Simulation summary

RbTiVS4 (Cm) was studied in HSE06, where its calculated energy band gap equals 1.13 eV.
BaRuPb2O6 (R-3) was studied in PBEsol, where its average DOS within approximately ±0.2 eV of the Fermi level equals 0.401 states/eV per atom, its spin polarization near the Fermi level equals 28.00 %, its G$_{H}$ equals 20.34 GPa, its E$_{VRH}$ equals 56.07 GPa, its second-order elastic constant C$_{11}$ equals 116.5 GPa and its second-order elastic constant C$_{12}$ equals 79.52 GPa.
cubic Cu$_{3}$MnS$_{4}$ (#215) was studied in r2SCAN, where its energy above the convex hull equals 38 meV atom⁻¹, its E$_{coh}$ equals 3.80 eV atom⁻¹ and its ρ$_{calc}$ equals 3.94 g/cm^3.
VH$_{2}$(111) deposited on PoO$_{2}$(111) was studied in r2SCAN+rVV10, where its minimum atom–atom distance between film and substrate equals 2.00 Å.
Within r2SCAN, hexagonal Hf$_{6}$CoAs$_{2}$ (#189) is found to have an average partial charge on hafnium by Bader partitioning of 0.97 e, an average partial charge on cobalt by Bader partitioning of -2.10 e and an average partial charge on arsenic by Bader partitioning of -1.87 e.
Within r2SCAN+U+rVV10 shifted to the HSE06 gap, monoclinic FeTe$_{3}$O$_{7}$Cl (#14) is found to have a zero-frequency electronic refractive index of 2.10, an optical permittivity ε$_{opt}$ of 4.39, a RI at 589 nm of 2.18, a birefringence Δn at long wavelengths of 0.140, a birefringence Δn at 589 nm of 0.164 and an Abbe no. of 17.
Sr3RhAu (P21/c) was studied in r2SCAN, where its nearest-neighbour Rh–Rh distance equals 2.71 Å, its nearest-neighbour bond length d(Sr–Rh) equals 2.99 Å and its nearest-neighbour bond length d(Sr–Au) equals 3.13 Å.
triclinic C$_{8}$H$_{10}$Br$_{2}$CdN$_{6}$O$_{2}$ (#2) was studied in r2SCAN+rVV10, where its number of 2p electrons per nitrogen atom in filled states equals 4.0, its centroid of the occupied N 2p PDOS (E$_{VBM}$ = 0) equals -5.46 eV, its number of 1s electrons per hydrogen atom in filled states equals 0.6, its centroid of the occupied H 1s PDOS (E$_{VBM}$ = 0) equals -7.04 eV, its number of 4p electrons per bromine atom in filled states equals 5.7 and its centroid of the occupied Br 4p PDOS (E$_{VBM}$ = 0) equals -0.92 eV.